We ran r²SCAN+rVV10 on C14H10N2O4PtS4 (space group P-1) and found that its m_h* (11° from a) is 3.0 mₑ and its hole effective mass at 10° from the c axis is 9.8 mₑ.
We ran r2SCAN on Ni2In-type CaF2 (space group P63/mmc) (remark: elastically unstable) and found that its elastic constant C11 is 108 GPa, its elastic constant C12 is 192 GPa, its elastic constant C13 is 53.7 GPa, its elastic constant C33 is 67.8 GPa and its elastic constant C44 is 48.6 GPa.